Computed values

According to hybrid DFT (HSE06), a H interstitial defect (Hᵢ) in Zn₄O(AsO₄)₂ (P2₁/c) has a transition level above valence band (+1/0) of 3.77 eV and a transition level below conduction band (+1/0) of 0.04 eV. According to r²SCAN+rVV10 with HSE06 band edges, antisite Al on the Cu sublattice (AlCu) in AgCuAl₂Te₄ (I4̄2m) has a transition level above valence band (+2/0) of 1.05 eV and a transition level below conduction band (+2/0) of 0.44 eV. At the hybrid DFT (HSE06) level, Cl on S's site next to Se on S's site in 2H-MoS2 (P63/mmc) (remark: Cl_S–Se_S(0) has its parts in two layers) shows a transition level above valence band (+1/0) of 0.90 eV and a transition level below conduction band (+1/0) of 0.54 eV. According to hybrid DFT (HSE06), Co on Zr's site in Y4Zr3O12 (P-1) (site 1a at 0 0 0) (remark: further charges may be stable) has a transition level above valence band (0/-1) of 1.34 eV and a transition level below conduction band (0/-1) of 4.49 eV.